DFT results

non-crystalline Sn0.57Si0.29W0.14O2.14 was studied in r2SCAN+rVV10 (remark: a learned potential made the glass), where its Cahill-Pohl minimum thermal conductivity at 300 K equals 0.83 W/(m K), its Cahill-Pohl minimum thermal conductivity at high temperature equals 0.90 W/(m K), its longitudinal speed of sound equals 4.42 km/s and its transverse speed of sound equals 2.51 km/s.